{"compound": "Ca2Mg3Au2Ga", "space_group": "Cm", "system": "neutral gold vacancy defect (Vac(Au)) (next to 3 Ca, 1 Ga and 5 Mg), supercell of 48 atoms", "method": "r2SCAN", "average displacement of first-nearest-neighbor atoms away from the defect site [Å]": -0.006, "maximum displacement of a host atom from its unrelaxed position [Å]": 0.112}
{"compound": "MgRuAs", "space_group": "P4/nmm", "method": "LDA", "heat of formation [eV atom⁻¹]": -0.43}
{"compound": "Y3AlO6", "space_group": "R-3", "system": "(21-34) surface, ending in Y2O3 over YO3, from the bulk band edges", "method": "r2SCAN", "valence band maximum below the vacuum level [eV]": 5.38}
{"compound": "Ir4InSb12", "space_group": "Im-3", "method": "r2SCAN", "Bader partial charge averaged over Ir sites [e]": -0.84, "Bader partial charge averaged over In sites [e]": 0.43, "Bader partial charge averaged over Sb sites [e]": 0.25}
{"compound": "SrAu5Ge2", "space_group": "Immm", "method": "r2SCAN", "crystal density [g/cm3]": 12.3}
{"compound": "Zr2WTi2C5", "space_group": "R3m", "method": "revTPSS", "density of electronic states g(E) within roughly 0.2 eV on either side of the Fermi level [states/eV per atom]": 0.256}
{"compound": "Y2Ge5", "space_group": "Pmmn", "system": "(113) surface plane", "method": "r2SCAN", "surface energy γ [J m-2]": 0.93}
{"compound": "CaMgSe2", "space_group": "R-3m", "system": "evaluated at temperature T = 600 K", "method": "r2SCAN", "median mean free path of heat carriers [nm]": 6.5, "median group velocity of heat-carrying phonons [km/s]": 2.6, "median relaxation time τ of the heat carriers [ps]": 2.9}